DFT results

With HSE06 with spin–orbit coupling, we obtain for holes in Sr₂PtO₃ (Immm) a thermopower at room temperature for a doping level of 1e+18 cm⁻³ of 716 μV/K, a thermopower at room temperature for a doping level of 1e+19 cm⁻³ of 518 μV/K, a thermopower at room temperature for a doping level of 1e+20 cm⁻³ of 321 μV/K and a thermopower at room temperature for a doping level of 1e+21 cm⁻³ of 132 μV/K.